{"formula": "Tl2NiMnO6", "sg": "R-3", "xc": "r²SCAN+U", "conventional cell volume (hexagonal axes) [Å³]": 332.4, "number of formula units Z": 3, "volume per atom [Å³]": 11.08}
{"formula": "CsI", "sg": "Fm-3m", "xc": "r2SCAN", "unit cell volume (Z = 4) [Å³]": 473.6}
{"formula": "SiSe2", "sg": "Pa-3", "xc": "HSE06", "unit cell volume (12 atoms) [Å³]": 227.7}
{"formula": "CaRu2BSnSi", "sg": "P4mm", "xc": "LDA", "cell volume V (6 atoms) [Å³]": 95.58}
{"formula": "SrHCl", "sg": "P6_3/mmc", "xc": "PET-OMAD-S (machine-learned potential)", "cell volume (Z = 2) [Å³]": 115.1, "volume per atom [Å³]": 19.19}
{"formula": "Mg2SiGeO6", "sg": "Cm", "xc": "SevenNet-l3i5 (machine-learned potential)", "volume of the conventional unit cell [Å³]": 216.7, "number of atoms in the cell": 20, "volume per atom [Å³]": 10.84}
{"formula": "Pd3Pb", "sg": "Pm-3m", "xc": "PBE", "volume of the conventional unit cell (Z = 1) [Å³]": 70.38, "volume per atom [Å³]": 17.59}
{"formula": "CrGaV2O8", "sg": "C2/m", "xc": "r2SCAN", "cell volume (Z = 2) [Å³]": 275.5}
{"formula": "TlSrI3", "sg": "Cmcm", "xc": "r²SCAN+rVV10", "unit cell volume [Å³]": 842.2, "number of atoms in the cell": 20}
{"formula": "Li2MgZnN2", "sg": "R3m", "xc": "PBEsol", "volume of the unit cell (hexagonal axes) [Å³]": 177.4, "number of atoms in the cell": 18}
{"formula": "ScMn3B2", "sg": "P6/mmm", "xc": "r2SCAN", "unit cell volume (6 atoms) [Å³]": 68.46}
{"formula": "rutile TiO2", "xc": "BEEF-vdW", "unit cell volume [Å³]": 64.61, "number of atoms in the cell": 6}
{"formula": "FeCoNi14", "sg": "Amm2", "xc": "EAM (force field)", "unit-cell volume [Å³]": 351.7, "number of atoms in the cell": 32, "volume per atom [Å³]": 10.99}
{"formula": "Zn3LaAl8", "sg": "P3m1", "xc": "PBEsol", "cell volume (12 atoms) [Å³]": 222.1}
{"formula": "CaCu2SeS", "sg": "C2/m", "xc": "r2SCAN", "cell volume (20 atoms) [Å³]": 365.6, "volume per atom [Å³]": 18.28}
{"formula": "Hg3P2", "sg": "Ia-3", "xc": "r2SCAN", "conventional cell volume (80 atoms) [Å³]": 1974, "volume per atom [Å³]": 24.68}